Calculated properties

crystal & space group & theory & result \\
\hline
BaCe2Se3 & P-3m1 & PBEsol & unit cell volume (6 atoms) 167.3 Å³ \\
Ca2CrMgO6 & I4/m & PET-MAD-S 1.6 (machine-learned potential) & unit cell volume 215.0 Å³; number of formula units Z 2 \\
AlBGa4N6 & P3m1 & PET-OMat-S (machine-learned potential) & unit cell volume (12 atoms) 127.6 Å³ \\
CInOY & R-3m & SCAN+rVV10 & unit cell volume (hexagonal axes, 24 atoms) 372.9 Å³; volume per atom 15.54 Å³ \\